Calculated properties

crystal  symmetry  functional  first-step mass loss due to Se release [%]
RbCuSc2Se4  Cmcm  r2SCAN+rVV10  7.1